Calculated properties

r2SCAN predicts that Mn₂P₃ (space group C2/m) has a cell volume V of 271.0 Å³ and a number of atoms in the cell of 20.
PBE+rVV10L gives Ti₂CuAl (space group P3m1) a cell volume V of 62.19 Å³ and a number of atoms in the cell of 4.
r2SCAN gives B₇As₃Sb₄ (space group R3) a cell volume V (hexagonal axes) of 678.1 Å³ and a number of formula units Z of 3.
LDA gives YIrC (space group P4/mmm) a cell volume V of 47.46 Å³ and a number of atoms in the cell of 3.
PBEsol predicts that yttrium diboride (YB₂) (space group Cmmm) has a cell volume V (6 atoms) of 70.96 Å³.
r2SCAN predicts that Re2MoO9 (space group P4/mmm) has a cell volume V (12 atoms) of 161.2 Å³.
PBE predicts that tantalum monophosphide (TaP) (space group P6̄m2) has a cell volume V (2 atoms) of 31.84 Å³.
MACE-MPA-0 (machine-learned potential) predicts that CoWAs₂ (space group P6₃/mmc) has a cell volume V (8 atoms) of 120.2 Å³.
N12 predicts that CsRb₃TeSe (space group I2₁2₁2₁) has a cell volume V of 1185 Å³ and a number of formula units Z of 4.
r2SCAN gives L12 YAl3 (space group Pm-3m) a cell volume V (4 atoms) of 76.44 Å³ and a volume per atom of 19.11 Å³.
HSE06 gives MgPb₃Sn₂Se₆ (space group P3m1) a cell volume V (Z = 1) of 326.1 Å³.
Tersoff (force field) gives ordered Si₀.₅Ge₀.₅ (space group Pmma) a cell volume V (4 atoms) of 85.10 Å³.
r²SCAN+U predicts that Ra₂MnPaO₆ (space group I4/mmm) has a cell volume V of 312.6 Å³ and a number of formula units Z of 2.
r2SCAN predicts that Ag₃Te₂ (space group P4̄2₁m) has a cell volume V of 261.8 Å³ and a number of atoms in the cell of 10.
HSE06 gives KRb₃In₄Pb₂Sn₂ (space group I4mm) a cell volume V (24 atoms) of 873.3 Å³.
r²SCAN+U gives MgCdZnMnTi4O12 (space group P1) a cell volume V of 216.4 Å³ and a number of formula units Z of 1.
HSEsol gives RbNb₂PS₁₀ (space group Pc) a cell volume V (28 atoms) of 679.8 Å³ and a volume per atom of 24.28 Å³.
MACE-MPA-0 (machine-learned potential) predicts that Cu₃In (space group Pmmn) has a cell volume V of 115.1 Å³ and a number of atoms in the cell of 8.
PBEsol gives AlB2-type manganese diboride (remark: not the ground state) a cell volume V (3 atoms) of 21.98 Å³ and a volume per atom of 7.326 Å³.
r2SCAN gives Gd2ThC2I (space group P-3m1) a cell volume V (6 atoms) of 133.5 Å³.
PBEsol gives In₂AlN₂Sb (space group P3m1) a cell volume V of 107.4 Å³ and a number of formula units Z of 1.
r²SCAN+rVV10 predicts that TlFeS₂ (space group P4₂/mmc) has a cell volume V of 177.3 Å³, a number of formula units Z of 2 and a volume per atom of 22.16 Å³.
PBEsol predicts that La₂PdCu (space group Amm2) has a cell volume V (8 atoms) of 194.6 Å³.
optB88-vdW predicts that ordered HfSe₁.₅S₁.₅ (space group Pm) has a cell volume V (8 atoms) of 182.4 Å³.
r2SCAN gives EuGe(BO₃)₂ (space group R3̄) a cell volume V (hexagonal axes, Z = 3) of 324.3 Å³.
r2SCAN gives In3PAs2 (space group P63mc) a cell volume V of 330.6 Å³ and a number of atoms in the cell of 12.
HSE06 gives MgMnCr₄Se₈ (space group F4̄3m) a cell volume V of 1224 Å³ and a number of atoms in the cell of 56.
MACE-MPA-0 (machine-learned potential) gives ZrRu₃N₄ (space group Cmmm) a cell volume V of 167.9 Å³, a number of formula units Z of 2 and a volume per atom of 10.49 Å³.
PBEsol predicts that Zr₂N (space group I4₁/amd) has a cell volume V of 192.0 Å³, a number of atoms in the cell of 12 and a volume per atom of 16.00 Å³.
r2SCAN predicts that LiAl₂IO₆ (space group R3) has a cell volume V (hexagonal axes, 30 atoms) of 301.0 Å³ and a volume per atom of 10.03 Å³.
r2SCAN gives Mo₂CrSi (space group P4₂/mmc) a cell volume V (8 atoms) of 111.6 Å³.
LDA gives HgSnSeTe (space group Ima2) a cell volume V of 423.2 Å³ and a number of atoms in the cell of 16.